orthorhombic LaFeO3 (Pnma), O 1s core level by r2SCAN+U => binding energy with respect to the top of the valence band 528.07 eV